Simulation summary

compound  symmetry  functional  result
Mn2ZnGe  P4/mmm, No. 123  r2SCAN  distance between the nearest manganese and germanium atoms 2.68 Å; distance between the nearest manganese and zinc atoms 2.68 Å
RhAsS  P2_13, No. 198  at 0 K, r2SCAN+rVV10  largest linear electro-optic coefficient at constant strain 0.29 pm/V; largest n³r at constant strain 19.5 pm/V; maximum clamped electro-optic figure of merit n³r/ε (ε along the field) 0.98 pm/V